| formula | symmetry | theory | result |
|---|---|---|---|
| NaCu₂S₂ | C2/m | r2SCAN+rVV10 | density 4.15 g/cm³; cohesive energy per atom 3.70 eV/atom; DOS at the Fermi level 0.612 per eV per atom |
| Hg₇F₁₂ | P4/mmm | DFT-r2SCAN | density 9.37 g/cm³; formation energy with respect to competing phases 17 meV/atom; cohesive energy per atom 2.27 eV/atom |